First-principles data

| formula | symmetry | system | method | remark | result |
|---|---|---|---|---|---|
| AgScS2 | C2/m | - | r²SCAN | without LO-TO splitting | highest zone-center phonon 354 cm⁻¹ |
| Ag1 Se3 Sr1 Y1 | Cmcm | (100) biaxial strain, ε_∥ = +1.5%, ε_⊥ = 0 | HSE | - | calculated band gap 2.3 eV |